formula & case & method & height between the outermost atoms [Å] & mean outward shift of the defect site's first shell of neighbours [Å] & largest shift of a host atom [Å] \\
\hline
ordered PtS$_{0.5}$Se$_{1.5}$ & neutral missing selenium atom (site 1 of 6) in a sheet, 36-atom host supercell & HSE06 & 2.810 & -0.031 & 0.108 \\